Calculated properties

Q: What does r²SCAN+rVV10 give for LaTe (P63/mmc)?
A: The E$_{form}$ is -1.80 eV/atom.
Experiment gives LaTe (Fm-3m) a formation enthalpy of -279.2 kJ/mol (298 K, Knudsen effusion mass spectrometry).

Task: estimate the hybrid DFT (HSE06) result for BiLa$_{4}$Te$_{3}$ (Cmmm).
Answer: E$_{form}$ -1.70 eV/atom

Q: What does DFT (r2SCAN) give for GeNiZr$_{2}$ (P2$_{1}$/m)?
A: The E$_{form}$ is -0.70 eV/atom.

Task: estimate the r²SCAN+rVV10 result for Cl$_{5}$FTiTl$_{2}$ (I4mm).
Answer: E$_{form}$ -1.89 eV/atom

Q: What does DFT (r2SCAN) give for CuNa$_{5}$O$_{4}$ (P4/nmm)?
A: The E$_{form}$ is -1.27 eV/atom.

Task: estimate the hybrid DFT (HSE06) result for AlSe$_{3}$TeTlZn (P1).
Answer: E$_{form}$ -0.62 eV/atom

Task: estimate the DFT-PBEsol result for ordered Cd$_{0.75}$Zn$_{0.25}$Se (P3m1).
Answer: E$_{form}$ -0.57 eV/atom

Q: What does r²SCAN+rVV10 give for a two-dimensional (2D) nanosheet of MoSe$_{8}$TiZr$_{2}$ (C2/m) (1L)?
A: The E$_{form}$ is -1.09 eV/atom.